Computed values

[DFT (r2SCAN)] tetragonal HfNi2Al5 in #139: volume of the conventional unit cell = 228.0 Å³, number of formula units Z = 2
[PET-OMat-S (machine-learned potential)] rhombohedral Hg3Be4S3Te4 in #160: volume of the conventional unit cell (hexagonal axes, Z = 3) = 1007 Å³
[DFT (r2SCAN)] orthorhombic Y2Mg3Ag9 in #21: volume of the conventional unit cell (Z = 2) = 546.6 Å³, volume per atom = 19.52 Å³
[DFT (r2SCAN)] SrCa5O6 in C2/m: volume of the conventional unit cell = 344.4 Å³, number of atoms in the cell = 24